Calculated properties

## IOF3 (P212121)
r2SCAN+rVV10 results
electric field gradient V_zz at I: -68.9 ×10²¹ V/m²
iodine electric field gradient (EFG) asymmetry parameter: 0.05
abs(C_Q) for I: 1146 MHz
highest NQR transition frequency for I: 344 MHz
electric field gradient V_zz at O: 17.2 ×10²¹ V/m²
oxygen electric field gradient (EFG) asymmetry parameter: 0.22

## Ge2Hf3Mn3Si (#189)
r2SCAN results
reflectance at a wavelength of 450 nm: 43 %
reflectance at a wavelength of 550 nm: 52 %
reflectance at a wavelength of 633 nm: 52 %
reflectance at a wavelength of 650 nm: 54 %